We ran r2SCAN on Sc6Os6Ge3SiB2 (space group P-6) and found that its net moment is 0.00 μB/atom.